Within r²SCAN+U, CsTl2CeF6 (space group P21/c) is found to have a volume of the conventional unit cell (Z = 2) of 456.4 Å³ and a volume per atom of 22.82 Å³.